DFT results

Formula; Space group; Method; Magnetic moment [μB per formula unit]
Tl2In17; R-3m, no. 166; DFT (r2SCAN); 0.00
CsTlAg2Se2; P4mm, no. 99; r2SCAN+rVV10; 0.00
La3FeAl2O9; P-3c1; r2SCAN+U; 0.00
Mn2VS4; C2/m, no. 12; DFT-PBEsol; 5.18